Crystal  Symmetry  System  Theory  Remark  Result
tetragonal Ba$_{4}$LaSe$_{5}$  No. 139  -  r²SCAN+rVV10  -  real part of the dielectric constant at a wavelength of 633 nm 3.8; imaginary part of the relative permittivity at 633 nm 0.46
YBO2Se  Cmc21  -  r2SCAN  doubtful  hole effective mass m$_{h}$* harmonically averaged over directions 0.736 mₑ
TaMo2S2Se4  P3m1  -  HSE06+D3(BJ)  -  calculated energy band gap 0.00 eV
InWO4  Cmmm  at 600 K  r²SCAN+U  -  phonon frequency at 50% of cumulative κ$_{lat}$ (grain size 100 nm) 112 cm-1; phonon frequency at 90% of cumulative κ$_{lat}$ (grain size 100 nm) 267 cm-1
cubic Ti$_{2}$NiIr(100) surface  No. 225  terminated by 2 Ti, with NiIr beneath  r2SCAN  -  electron work function 4.19 eV
cubic U$_{3}$Ni$_{3}$Sn$_{4}$  No. 220  -  r2SCAN  -  modulus of the U atomic spin moment with SO coupling 1.93 μ_B
CaPdGa2Ge  I4mm  -  r2SCAN  -  distance between the nearest palladium and germanium atoms 2.51 Å; distance between the nearest palladium and gallium atoms 2.52 Å; distance between the nearest calcium and germanium atoms 3.11 Å
tetragonal LaAuAl$_{5}$  No. 123  -  r2SCAN  -  modulus of elasticity in shear 51.1 GPa; modulus of elasticity 126 GPa; transverse contraction ratio 0.24; calculated density 5.56 g/cm^3; incompressibility K 79.6 GPa; universal anisotropy index A^U 0.27
monoclinic Sr$_{2}$Mg$_{3}$Zn$_{2}$  No. 12  -  r2SCAN  -  RMS Fermi speed 0.57 ×10⁶ m/s; Allen–Dynes logarithmically averaged phonon energy 12 meV; α²F(ω)/ω-weighted RMS phonon energy 15 meV; EPC constant λ × second moment of the phonon energy ⟨ω²⟩ 97 meV²; energy below which phonons contribute 50% of the EPC constant λ 12 meV; ħω_max 31 meV
triclinic Cr$_{3}$Ti$_{4}$(PO$_{4}$)$_{6}$  No. 2  -  r²SCAN+U  -  elastic stiffness constant C$_{44}$ 62.9 GPa; elastic stiffness constant C$_{55}$ 42.6 GPa; elastic stiffness constant C$_{66}$ 48.4 GPa; elastic stiffness constant C$_{14}$ -11.2 GPa; elastic stiffness constant C$_{15}$ -19.7 GPa; elastic stiffness constant C$_{16}$ 0.4 GPa
orthorhombic PtSn(NH$_{3}$)$_{4}$Cl$_{6}$  No. 64  -  r²SCAN+rVV10  -  electron occupation of the 2p subshell per nitrogen atom 4.2; centroid of the occupied N 2p PDOS (E$_{VBM}$ = 0) -6.46 eV; electron occupation of the 1s subshell per hydrogen atom 0.4; centroid of the occupied H 1s PDOS (E$_{VBM}$ = 0) -7.31 eV; electron occupation of the 3p subshell per chlorine atom 5.5; centroid of the occupied Cl 3p PDOS (E$_{VBM}$ = 0) -2.29 eV
tetragonal Ga$_{6}$AlN$_{7}$  No. 119  point defect C$_{\mathrm{N}}$ (site 2 of 4), 7.14% C  HSE06  -  calculated energy gap between occupied and unoccupied states 0.000 eV
RbAmPS4  P21/m  -  HSE06  -  calculated min. direct gap 1.44 eV
monoclinic La$_{2}$ZnIn$_{2}$  No. 12  -  r2SCAN  -  magnetic moment per atom 0.08 μB per atom
monoclinic SnO$_{2}$Se$_{2}$Cl$_{8}$  No. 15  -  r²SCAN+rVV10  -  energy above the convex hull 0.0 meV/atom; atomization energy per atom 2.79 eV per atom; calculated density 2.97 g/cm^3; formation energy with SOC -0.857 eV per atom
tetragonal Co$_{3}$PtNi$_{2}$  No. 141  -1.2% biaxial strain in the (001) plane  PBEsol+DMFT  -  calculated energy band gap 0.00 eV
orthorhombic K$_{2}$Te$_{3}$  No. 62  point defect O$_{\mathrm{Te}}$, site 4c at 0.24 0.25 0.79, in the growth that favours it most  r²SCAN+rVV10 with HSE06 band edges  further charges may be stable  defect formation energy ΔH$_{D}$,q (q = +1, E$_{F}$ = E$_{V}$) 1.01 eV; defect formation energy ΔH$_{D}$,q (q = 0, E$_{F}$ = E$_{V}$) 1.28 eV; defect formation energy ΔH$_{D}$,q (q = -2, E$_{F}$ = E$_{V}$) 3.15 eV
Ba3Tc2O9  R-3m  -  HSE06  -  calculated energy band gap 0.44 eV
rhombohedral V$_{2}$WMo$_{2}$  No. 166  -  r2SCAN  -  ħω_max 38 meV
cubic DyP  No. 225  conduction electrons  HSE06  -  largest ratio of power factor to scattering time at room temperature 2.8 ×10¹⁰ W/(m K² s); largest ratio of power factor to scattering time at 600 K 10 ×10¹⁰ W/(m K² s); largest ratio of power factor to scattering time at 900 K 20 ×10¹⁰ W/(m K² s)
monoclinic Bi$_{2}$P$_{4}$O$_{13}$  No. 15  conduction electrons  HSE06 + spin-orbit coupling  -  largest ratio of power factor to scattering time at room temperature 10 ×10¹⁰ W/(m K² s); largest ratio of power factor to scattering time at 600 K 12 ×10¹⁰ W/(m K² s); largest ratio of power factor to scattering time at 900 K 14 ×10¹⁰ W/(m K² s)
olivine-type Na$_{2}$ZnCl$_{4}$  -  -  r2SCAN  -  √⟨u_a²⟩ of Na at 298 K 0.182 Å; root-mean-square displacement of sodium atoms along b at 298 K 0.175 Å; rms displacement of Na along c at 298 K 0.169 Å; √⟨u_a²⟩ of Zn at 298 K 0.163 Å; root-mean-square displacement of zinc atoms along b at 298 K 0.163 Å; rms displacement of Zn along c at 298 K 0.130 Å
triclinic In$_{2}$SnSe$_{5}$  No. 1  -  r²SCAN and r²SCAN+rVV10  signs depend on the cell's orientation  ionic contribution to the electro-optic coefficient r$_{22}$ 3.62 pm/V; ionic contribution to the electro-optic coefficient r$_{13}$ 3.10 pm/V; ionic contribution to the electro-optic coefficient r$_{51}$ 3.01 pm/V; ionic contribution to the electro-optic coefficient r$_{32}$ -2.31 pm/V; ionic contribution to the electro-optic coefficient r$_{31}$ -1.15 pm/V; ionic contribution to the electro-optic coefficient r$_{43}$ -1.33 pm/V
hexagonal MoTeS  No. 186  -  HSE06  -  calculated energy band gap 0.94 eV